First-principles data

[optB86b-vdW] ordered ZnS0.1Te0.9 in P1, V_Te[0] (site 6 of 9), 40 atoms per supercell: computed widest gap near the Fermi level = 0.854 eV, computed gap between filled and empty levels = 0.854 eV
[DFT-r2SCAN] intermetallic NbCrNi6 in Pmm2: log moment slope with log volume = 1.56, hydrostatic bulk modulus = 211 GPa
[r2SCAN+rVV10 shifted to the HSE06 gap] C5H7Cl2NO2 in P21/c: onset of direct absorption at 1 per μm = 4.16 eV, computed onset above band gap = 0.07 eV, onset of direct absorption at 10 per μm = 4.22 eV, direct absorption at 589 nm = 0.00 per μm, efficiency of an ideal solar cell 0.5 μm thick by direct absorption = 0.0 %
[DFT-r2SCAN] zinc beryllium selenide Zn3BeSe4 in P-43m, temperature: 300: lattice thermal conductivity along c at 300 K by the Boltzmann equation in r2SCAN = 15.83 W/(m K), rise in the lattice thermal conductivity in r2SCAN at 300 K with one isotope of each element = 7.9 %
[r2SCAN with HSE06's shift] glassy Sb12Se13Te75 (remark: a learned potential made the glass): refractive index at 1550 nm = 4.760
[DFT-HSE06] Sc2MoN4 in Pnma: computed least direct gap = 2.90 eV, computed band gap with spin-orbit coupling = 2.89 eV
[DFT-HSE06] lutetium tungsten oxide Lu2WO6 in P212121, Mn_W (remark: further charges may be stable): transition level above valence band (-2/-3) = 4.16 eV, transition level below conduction band (-2/-3) = 0.81 eV
[r2SCAN+rVV10 with HSE06 band edges] SnSe2/MoxW1−xSe2 (x = 0.75) heterobilayer: electron barrier from the lower sheet into the upper = -1.28 eV
[DFT-HSE06] intermetallic Y3Fe2Cd in P4/mmm (remark: doubtful; without LO-TO splitting): top optical phonon = 177 cm⁻¹
[DFT-HSE06] K3Sr2NpS6 in C2/m: computed band gap = 2.01 eV
[DFT-r2SCAN] intermetallic Y2Rh2In in C2/c: interband ε2 (0.5 eV) = 74, interband ε2 (0.75 eV) = 45, interband ε2 (1 eV) = 32, interband ε2 (1.25 eV) = 25, interband ε2 (1.5 eV) = 23, interband ε2 (2 eV) = 17
[DFT-r2SCAN] copper tin fluoride CuSnF6 in C2/c: mean phonon frequency (Cu) = 206 cm-1, mean phonon frequency (Sn) = 216 cm-1, mean phonon frequency (F) = 306 cm-1
[DFT-r2SCAN] ordered Mg0.5Zn0.5O in Pna21, (120) face: surface ionization energy = 5.73 eV
[DFT-r2SCAN] Re3P4 in C2/m: unscreened plasma energy of free electrons = 3.44 eV, least unscreened plasma energy over polarisations = 2.38 eV, sunlight absorbed by an opaque piece = 54 %, daylight through a 10 nm film = 28 %, mean interband ε2 from 800 to 2500 nm = 16
[DFT-r2SCAN] MgPbSSe in P-4m2: lowest optical phonon at the zone centre (negative if imaginary) = -49.14 cm⁻¹
[HSEsol] ordered Ge0.5Si0.5O2 in P-421m, V_Si[0], 24 atoms per supercell: computed widest gap near the Fermi level = 2.901 eV, net spin moment of the cell = 4 μB, largest spin moment on one atom = 0.656 μB
[DFT-r2SCAN] ordered Mg0.5Zn0.5WN2 in P-3m1: electron density of states mass = 1.9 m_e, effective density of conduction states at 300 K = 6.6e+19 per cm³, distance to the next conduction band = 1.23 eV, hole mass = 0.50 m_e, hole density of states mass = 0.51 m_e, effective density of valence states at 300 K = 9.2e+18 per cm³
[DFT-r2SCAN] Au6GaBi in P4/mmm: volume = 20.3 Å³ per atom
[r2SCAN with HSE06 band edges] H-BLaO3 in P21/m, V_O, at (0.83, 0.25, 0.88) on a 2e lattice site: zero phonon line (hole capture at charge 0) = 3.32 eV, relaxation energy (hole capture at charge 0) = 1.39 eV, mean phonon energy (hole capture at charge 0) = 85 meV, lower bound on the Huang Rhys factor (hole capture at charge 0) = 16.3, classical barrier to nonradiative capture (hole capture at charge 0) = 0.68 eV, emission peak if radiative (hole capture at charge 0) = 1.94 eV
[DFT-r2SCAN] intermetallic Hf3VFe4 in P4/mmm: states at Fermi level with spin-orbit coupling = 0.58 per eV per atom, cohesive energy with spin-orbit coupling = 5.23 eV/atom
[DFT-r2SCAN] intermetallic LaMg2Zn2In2 in R-3m: bulk modulus = 56 GPa
[SOGGA] hafnium gallium nitride Hf3GaN2 in Immm: volume = 13.9 Å³ per atom
[DFT-r2SCAN] intermetallic ZrCu2Ga2 in I4/mmm: elastic constant (C11) = 178 GPa, elastic constant (C12) = 98.4 GPa, elastic constant (C13) = 112 GPa, elastic constant (C33) = 184 GPa, elastic constant (C44) = 62.0 GPa, elastic constant (C66) = 72.2 GPa
[r2SCAN with spin–orbit coupling] H6K2O6Pb in R-3, positive charge carriers (holes): Seebeck coefficient at 300 K (doping 1e+18 per cm³) = 783 μV/K, Seebeck coefficient at 300 K (doping 1e+19 per cm³) = 584 μV/K, Seebeck coefficient at 300 K (doping 1e+20 per cm³) = 386 μV/K, Seebeck coefficient at 300 K (doping 1e+21 per cm³) = 193 μV/K